Calculated properties

When TlCeMgBr6 (P-31c) is calculated with r²SCAN+U, the absolute value of the spin moment μS at the Ce site (SOC included) is 1.00 Bohr magnetons and the total spin moment (SOC included) is 0.99 μB per formula unit.
We ran r2SCAN on ScMn₆Fe₆ (Immm) and found that its atomic volume is 13 Å³ per atom.
We ran r2SCAN on BaZnAs₂O₇ (P2₁/c) and found that its average Bader volume of Ba is 23.9 Å3, its average Bader volume of Zn is 10.4 Å3, its average Bader volume of As is 7.7 Å3 and its average Bader volume of O is 15.8 Å3.
We ran r²SCAN+U on Ag₄FeF₈ (C2/m) and found that its local magnetic moment on Fe is 4.06 Bohr magnetons.
When MnPd₂Sn₄ (R3̄m) is calculated with r2SCAN, the largest sphere-integrated spin magnetisation is 3.97 Bohr magnetons.
We ran r2SCAN on Mg₂Rh₃In₃ (Immm) and found that its real part of the dielectric function at 633 nm is -0.59 and its imaginary part of the relative permittivity at 633 nm is 18.
We ran r2SCAN on Ga₂SiSe (I4̄2d) and found that its no is 3.301 and its refractive index nc (E ∥ c) is 3.367.
When C₁₆H₁₁N₃ (P1̄) is calculated with HSE06, the calculated minimum vertical gap between the valence and conduction bands is 2.52 eV and the calculated band gap in the presence of spin-orbit coupling is 2.51 eV.
When PtPd₅ (P6̄m2) (on the lattice of PtAg5) is calculated with SCAN, the DOS within ~0.2 eV of EF is 2.366 states/eV per atom.
We ran r2SCAN on NaAl₂O₂(PO₄) (C2/c) and found that its hole eff. mass (8° from c) is 6.4 mₑ and its m* of holes at 8° from the normal to (100) is 20 mₑ.
We ran PBEsol on CsZnP (P63/mmc) and found that its calculated energy gap is 0.4 eV.
When the (4 1 0) surface plane of FeTe₂ (iron ditelluride) (Pnma) (no spin) is calculated with r²SCAN+rVV10, the surface energy σ is 0.8 J m-2.